DFT results

orthorhombic In₂TeO₆ in #64 by r2SCAN -> cell volume V (36 atoms) 436.5 Å³, volume per atom 12.12 Å³
fluorite-type BaF₂ by PBE -> cell volume V (Z = 4) 247.8 Å³
tetragonal RbLiBeTe₂ in #119 by r²SCAN+rVV10 -> cell volume V 269.5 Å³, number of formula units Z 2, volume per atom 26.95 Å³
CuBi2MnO6 in C2/m by HSE06 (remark: not the ground state) -> cell volume V 243.0 Å³, number of formula units Z 2, volume per atom 12.15 Å³
cubic LiAg₂Ge in #225 by PBE -> cell volume V (16 atoms) 265.9 Å³, volume per atom 16.62 Å³
rhombohedral SrAl₂HfO₆ in #146 by r2SCAN -> cell volume V (hexagonal axes) 316.4 Å³, number of formula units Z 3, volume per atom 10.55 Å³
tetragonal Ru₁₂Al₂Ga in #87 by PET-OMat-S (machine-learned potential) -> cell volume V (30 atoms) 417.9 Å³, volume per atom 13.93 Å³
trigonal TiTa₄Nb in #164 by r2SCAN -> cell volume V (Z = 1) 107.3 Å³, volume per atom 17.88 Å³
orthorhombic SiO₂ in #72 by r2SCAN -> cell volume V (Z = 12) 465.5 Å³
anti-Ruddlesden–Popper Ba4As2O in I4/mmm by r²SCAN+rVV10 -> cell volume V (14 atoms) 454.4 Å³
monoclinic In₃AlN₄ in #12 by PBEsol -> cell volume V 369.0 Å³, number of formula units Z 4
SrAu2In in R-3m by SevenNet-0 (machine-learned potential) -> cell volume V (hexagonal axes, 12 atoms) 314.8 Å³, volume per atom 26.24 Å³
tetragonal La₅AsS₄ in #139 by r2SCAN -> cell volume V 527.4 Å³, number of atoms in the cell 20
MgCd3S3Se in Pm by PET-MAD-S 1.6 (machine-learned potential) -> cell volume V (8 atoms) 203.7 Å³
tetragonal Sc₅RhAu₄ in #123 by r2SCAN -> cell volume V 188.1 Å³, number of atoms in the cell 10
AlVC2 in P63mc by PBEsol -> cell volume V 92.18 Å³, number of atoms in the cell 8